DFT results

Within HSE06 hybrid DFT, rhombohedral Y₃Ag₄ScS₈ (R3̄m, rhombohedral) is found to have a computed band gap Eg of 2.68 eV.
Within PBEsol+DMFT, NbC (P-6m2) is found to have a maximum dynamically screened moment of a d shell in the paramagnetic state of 0.071 Bohr magnetons, a largest unscreened (instantaneous) d-shell local moment of 1.660 Bohr magnetons and a ratio of the quasiparticle effective mass to the band mass of 1.082.
Within r2SCAN meta-GGA, cubic Ti₂RuRh (Fm3̄m, cubic) is found to have a λ_dip (reflectance) of 660 nm and a reflectance at the dip of 48 %.
orthorhombic V₆CrCo (Cmmm, orthorhombic) was studied in r2SCAN meta-GGA, where its spin polarization at the Fermi level equals 4 %.
monoclinic W₁₇O₄₇(1 0 2̄) (P2/m, monoclinic) (O termination above O) was studied in r2SCAN meta-GGA, where its electron work function equals 4.97 eV.
Within r2SCAN+rVV10 with HSE06 band edges, tetragonal lead titanate (100) grown on hexagonal tungsten disulfide (0001) is found to have a valence band lineup (PbTiO₃ measured from WS₂) of -0.455 eV and a conduction band lineup (PbTiO₃ measured from WS₂) of 0.898 eV.
orthorhombic SrCrO₃ (C222₁, orthorhombic) was studied in r2SCAN+U, where its total magnetic moment per atom equals 0.00 μ_B/atom.
Within r2SCAN meta-GGA, monoclinic Hf₂TiNi₃PdAs₄ (Pm, monoclinic) is found to have a C46 of -2.6 GPa.